Computed values

With PBEsol, we obtain for NaNb3O8 (C2/c) a unit cell volume of 584.2 Å³ and a number of atoms in the cell of 48.

Calculations on Ti2WSi2 (P4/mbm, no. 127) with LDA yield a unit cell volume (Z = 2) of 140.9 Å³.

With SCAN+rVV10, we obtain for CaCdAsCl (R-3m, no. 166) a volume of the unit cell (hexagonal axes, Z = 6) of 589.2 Å³.

Calculations on TaTiC (P-3m1) with MACE-MPA-0 (machine-learned potential) yield a unit-cell volume of 80.55 Å³ and a number of formula units Z of 2.

With SevenNet-0 (machine-learned potential), we obtain for In4Bi3Se (I-42m, no. 121) a cell volume V (Z = 2) of 614.2 Å³ and a volume per atom of 38.39 Å³.

Calculations on MgBeSiC2 (P3m1, no. 156) with HSEsol yield a conventional cell volume (5 atoms) of 46.60 Å³ and a volume per atom of 9.320 Å³.

With r²SCAN+rVV10, we obtain for HgBeSe2 (Pna21) a cell volume of 354.2 Å³ and a number of formula units Z of 4.

Calculations on Hg6(PF6)Te4F3 (P1) with r2SCAN yield a volume of the conventional unit cell of 578.6 Å³ and a number of formula units Z of 1.